First-principles data

## Sr3ZnIn (space group Cmcm)
DFT-r2SCAN results
plasma energy ħω_p along a: 2.3 eV
plasma frequency along the b axis: 2.6 eV
plasma energy along the c axis: 2.3 eV

## K2ZrTiO5 (space group Cmc21)
r²SCAN shifted to the HSE06 gap results
photon energy hν at the 1 per micron onset of direct absorption: 5.35 eV
computed optical absorption onset relative to Eg: 0.03 eV
photon energy hν at the 10 per micron onset of direct absorption: 5.58 eV
direct contribution to the absorption coefficient at 589 nm: 0.00 per μm
maximum theoretical PV efficiency for a 0.5-micrometer-thick absorber (direct absorption only): 0.0 %

## CeNiBr6 (space group P-31m)
r²SCAN+U+rVV10 shifted to the HSE06 gap results
computed optical absorption onset relative to Eg: 0.19 eV
photon energy hν at the 10 per micron onset of direct absorption: 2.71 eV
direct contribution to the absorption coefficient at 589 nm: 0.00 per μm
maximum theoretical PV efficiency for a 0.5-micrometer-thick absorber (direct absorption only): 12.2 %

## Li2LaBiSe4 (space group P2/m)
r²SCAN+rVV10 results
conduction-band effective mass along b: 0.20 m_0
effective electron mass at 2° to the c direction: 0.40 m_0
effective mass of electrons at an angle of 2° to the normal of the (100) plane: 1.6 m_0

## Sr2CoNbO6 (space group Fm-3m)
r²SCAN+U results
vibrational free energy at 50 K: 64 meV atom⁻¹
vibrational free energy at 100 K: 63 meV atom⁻¹
vibrational free energy at 200 K: 54 meV atom⁻¹
vibrational free energy at 298 K: 36 meV atom⁻¹
vibrational free energy at 600 K: -52 meV atom⁻¹
vibrational free energy at 1000 K: -225 meV atom⁻¹

## YTaRh2 (space group P4/mmm)
DFT-r2SCAN results
elastic shear modulus: 43.0 GPa
E-modulus: 118 GPa
Poisson's ratio σ: 0.37
theoretical density: 10.9 g cm⁻³
bulk modulus B: 151 GPa
A^U: 0.19

## Li2Mg[B6O7(OH)6]2·2H2O (space group P-1)
DFT-HSE06 results
computed smallest direct gap: 8.01 eV
computed electronic band gap Eg with SOC included: 7.96 eV

## Hf2NbPt (space group P4/mmm)
DFT-r2SCAN results
ηQ(Hf): 0.00
highest-frequency Hf NQR line: 119 MHz
zz component of the Nb electric-field-gradient tensor in its principal axis system: 9.11 ×10²¹ V/m²
ηQ(Nb): 0.00

## LaPd6Sb4 (space group P-6m2)
DFT-r2SCAN results
antimony 5s occupation number per atom: 1.6
occupied Sb 5s band center relative to the Fermi level: -10.24 eV
antimony 5p occupation number per atom: 3.4
occupied Sb 5p band center relative to the Fermi level: -4.06 eV

## RuGa2 (space group Fddd), substitutional Sn on the Ga site, under the most favorable growth conditions for the defect
r²SCAN with HSE06 band edges results
defect formation energy of the +1 charge state for EF at the valence band edge: 0.78 eV
defect formation energy of the 0 charge state for EF at the valence band edge: 1.35 eV

## V2Mn5Co2Al3 (space group I4mm)
DFT-r2SCAN results
bulk modulus K: 112 GPa

## SrZnTi2O6 (space group C2/c), (110) surface, top layer O, then Sr, from the bulk band edges
DFT-r2SCAN results
conduction band minimum below the vacuum level: 2.46 eV